Formula & Case & Functional & Remark & 3D migration barrier [eV] \\
\hline
zinc blende BAs & interstitial argon diffusion, q=0 & HSE06 hybrid DFT & this method missed its lab check & 1.79 \\